[rVV10] C₆N₆O₃ (#4), at 4 GPa: electron effective mass = 1.96 electron masses
[r2SCAN+rVV10 shifted to the HSE06 gap] Sn₂SiS₄ (#11): computed onset above band gap = 0.53 eV, onset of direct absorption at 10 per μm = 2.86 eV, direct absorption at 589 nm = 0.00 per μm, efficiency of an ideal solar cell 0.5 μm thick by direct absorption = 9.4 %
[HSE06] Sr6As3P (P21/c): computed least direct gap = 1.41 eV, computed band gap with spin-orbit coupling = 1.39 eV
[HSE06] CoPt₂ (#71): magnetic moment = 0.96 μB per atom
[r2SCAN] Ta12O29 (C2/m), (20-1) surface, ending in O (out of TaO) over Ta (out of TaO2), 2 O (out of TaO2), Ta (out of TaO) and 2 O: outer atoms move out from slab middle (O) = -0.04 Å
[HSE06] Li₂MgBr₄ (#65), scandium on the magnesium site: transition level above valence band (+1/0) = 3.98 eV, transition level below conduction band (+1/0) = 1.82 eV, transition level above valence band (0/-2) = 5.76 eV, transition level below conduction band (0/-2) = 0.04 eV
[r2SCAN] TiRuIrAl (#216): computed band gap = 0.34 eV
[r2SCAN] Fe₃Co₃Si₂ (#47): elastic constant (C44) = 162 GPa, elastic constant (C55) = 166 GPa, elastic constant (C66) = 84.6 GPa
[r2SCAN+U] CaBi₂FeO₆ (#146): formation energy = -1.74 eV per atom
[r2SCAN] FePd₀.₇₅Ni₀.₂₅ (#123), random alloy: mixing energy = 17.0 meV/atom, interaction parameter = 0.181 eV per shared site, net spin moment = 1.76 μB/atom, density = 9.52 g/cm³, volume above Vegard's law = 0.6 %
[r2SCAN] RuPt (#141): phonon-limited resistivity at 300 K = 10.9 μΩ cm
[r2SCAN+rVV10] P63/m Si3N4(10-10) on P-3m1 CaMg2As2(0001): work of separation = 2.23 J/m², shortest distance across = 2.06 Å, interface dipole = 1.92 eV
[r2SCAN] Zn3CdHgSeTe4 (Pm), +3% uniaxial strain along [010], other dimensions held: energy relative to the unstrained cell = 5.824 meV/atom, uniaxial stress, positive in tension = 2.127 GPa
[r2SCAN] KBiCd2F8 (Pmmm): quadrupole coupling size (Bi) = 160 MHz, highest NQR line (Bi) = 26.6 MHz, field gradient Vzz (Cd) = -2.91 ×10²¹ V/m², field gradient's asymmetry (Cd) = 0.60
[r2SCAN+rVV10] Mo₃Te₄ (101̄1)/Ni₃Sn₄ (100) junction: shortest distance across = 2.46 Å, contact potential = 0.79 eV
[HSE06 + spin-orbit coupling] Li₂MgPb (#225), holes: Seebeck coefficient at 900 K (doping 1e+18 per cm³) = 4 μV/K, Seebeck coefficient at 900 K (doping 1e+19 per cm³) = 4 μV/K, Seebeck coefficient at 900 K (doping 1e+20 per cm³) = 4 μV/K, Seebeck coefficient at 900 K (doping 1e+21 per cm³) = 4 μV/K